Simulation summary

Calculations on PdCu2Au (space group I4/mmm, No. 139) with r2SCAN yield a formation enthalpy of -0.14 eV per atom.
With LDA, we obtain for Ca2CrO3Br (space group P4/nmm, No. 129) (remark: not the ground state) a formation enthalpy of -2.70 eV per atom.
With PET-OMATPES (a learned potential that was trained on r2SCAN), at its own relaxed structure and not DFT's, we obtain for Cu2MnIn (space group Fm-3m, No. 225) a formation enthalpy of -0.09 eV per atom.
With r2SCAN, we obtain for Na6O(AsO4)Br (space group F-43m, No. 216) a formation enthalpy of -1.74 eV per atom.
With PBEsol, we obtain for BaSrSn (space group F-43m, No. 216) a formation enthalpy of -0.59 eV per atom.
Calculations on La3Ir2Ga4 (space group C2/m, No. 12) with r2SCAN yield a formation enthalpy of -0.77 eV per atom.
Calculations on SrF4 (space group C2/m, No. 12) with r2SCAN yield a formation enthalpy of -2.48 eV per atom.
Calculations on GeIrF6 (space group P3) with PBEsol yield a formation enthalpy of -1.72 eV per atom.